- hexagonal Ga3Co2Nb3 [P-62m]: PET-OMat-S (machine-learned potential) volume per atom 15.4 A^3/atom
- TlAgFeCl5 [C2/c]: HSE06 theoretical band gap Eg 1.93 eV
- orthorhombic SnTi2La [Cmcm]: r²SCAN 5d-projected electron count per La site in the occupied bands 2.2, occupied La 5d band center relative to the Fermi level -1.42 eV, 4f-projected electron count per La site in the occupied bands 0.1, occupied La 4f band center relative to the Fermi level -1.06 eV, 3d-projected electron count per Ti site in the occupied bands 2.8, occupied Ti 3d band center relative to the Fermi level -1.13 eV
- P-3m1 SiTe2(10-10) on F-43m ZnTe(110): r2SCAN+rVV10 with HSE06 band edges (remark: this method failed a lab check: a barrier's change between two metals on one substrate) n-SBH 1.62 eV, p-SBH 0.41 eV
- trigonal Zn2HgSi8P2 [P-3m1]: r2SCAN+rVV10 calculated density 3.75 g cm⁻³, energy relative to competing phases 58 meV atom⁻¹, crystal binding energy relative to isolated atoms 3.89 eV/atom
- CsCeAuSe3 [Cmcm]: r2SCAN+rVV10 Au 5d-band center vs. VBM (occupied states) -3.60 eV, 4p-projected electron count per Se site in the occupied bands 4.6, Se 4p-band center vs. VBM (occupied states) -2.15 eV
- monoclinic C13H13N3O [Pc]: r2SCAN+rVV10 volume per atom 9.1 A^3/atom
- tetragonal Al2AuTi [P4/mmm]: RPA@r2SCAN enthalpy of formation -0.50 eV/atom
- tetragonal GaRuTi [I4mm]: r²SCAN average QTAIM charge of Ti 1.33 e, average QTAIM charge of Ru -1.10 e, average QTAIM charge of Ga -0.22 e
- hexagonal lanthanum(III) oxide, platinum dopant on a lanthanum site (Pt_{La}): r2SCAN with HSE06 band edges (remark: further charges may be stable) zero-phonon line for electron capture in charge state +1 3.39 eV, dFC (electron capture, initial charge state +1) 2.60 eV, ⟨ħω⟩ (e⁻ capture, initial q = +1) 33 meV, classical barrier for electron capture by multiphonon emission at a center of charge +1 0.06 eV
- tetragonal ordered Mg0.25Cd0.75Te [I-42m]: r²SCAN slope of the VB edge energy vs. temperature at T = 300 K in a fixed cell 0.22 meV/K, VBM ZPR (fixed lattice) 28 meV, phonon-induced shift of the valence band top at T = 300 K in a fixed cell 81 meV
- film of cubic C(111) on orthorhombic GeSe(100): r2SCAN+rVV10 shortest interatomic distance across the interface 2.04 Å
- FeNi3B2 [Fmm2]: r²SCAN net spin moment 0.51 μB per atom
- monoclinic ScCa2F7 [P21/c]: r²SCAN 3d-projected electron count per Sc site in the occupied bands 1.0, Sc 3d-band center vs. VBM (occupied states) -2.24 eV, 2p-projected electron count per F site in the occupied bands 5.7, F 2p-band center vs. VBM (occupied states) -1.46 eV
- trigonal ErHoCBr2 [P3m1]: r2SCAN+rVV10 in-plane (ab) electron effective mass 0.35 mₑ, effective electron mass in the c direction 2.4 mₑ
- tetragonal AuKSe2 [P4/mbm], T/K = 600: r2SCAN+rVV10 lattice contribution to the thermal conductivity along a within one grain of size 100 nm 0.37 W/m-K, κL along b in a single 100 nm grain 0.37 W/m-K, lattice thermal conductivity along the c axis within a single 100 nm grain 3.0 W/m-K